Computed values

r²SCAN+rVV10 predicts that triclinic CsNO3Ti2 (#2) has a magnetic moment of 0.00 μB/formula unit.
r²SCAN+U gives triclinic NiO5SiTi (#2) a net magnetic moment of 0.00 μB/formula unit.
HSE06+D3 predicts that orthorhombic P2SSe2 (#36) has a net magnetic moment of 0.00 μB per formula unit.
r²SCAN+rVV10 gives hexagonal BiCl6La (#174) a net magnetic moment per f.u. of 0.00 μB.
r²SCAN+rVV10 predicts that La8Bi3As3 (C2) has a total magnetic moment of 0.89 μB per formula unit.
r²SCANh gives orthorhombic BaCo2O5Sr (#47) a magnetic moment of 0.00 μB/formula unit.
r²SCAN gives orthorhombic Ga3IrNi2 (#65) a total magnetic moment of 0.00 μB per formula unit.
r²SCAN+U gives W3Si2O13 (P31m) a net magnetic moment of 0.00 μB/formula unit.
r²SCAN gives fcc H2Nb a magnetic moment per formula unit of 0.00 μB.
r²SCAN gives orthorhombic CsCuH3O3 (#63) a total magnetic moment of 0.00 μB per formula unit.
r²SCAN predicts that Sc2TiCoPd8 (P4/mmm) (remark: the magnetic order is undecided) has a magnetic moment of 1.91 μB/formula unit.
HSE06 predicts that MnFe3 (Pmma) (remark: another spin order may be lower) has a magnetic moment per formula unit of 11.74 μB.